Computed values

We ran the study of a defect in DD-RSH-CAM (with r²SCAN+rVV10's lattice and size correction) on V(O) in inverse perovskite Sr₃GeO (space group Pnma, No. 62) and found that its depth of the deepest anion vacancy level from the nearest band edge (DD-RSH-CAM) is 0.26 eV and its E_C − E_D (DD-RSH-CAM) is 0.26 eV.